Crystal & Space group & Functional & ρ_calc [g/cc] & Mean distance to the closest neighbouring atom [Å] & Cell length a [Å] & Lattice parameter c [Å] & Mean distance between the germanium site and the 4 closest atoms [Å] \\
\hline
SiGe & P3m1 & HSE & 3.913 & 2.401 & 3.919 & 16.07 & 2.403 \\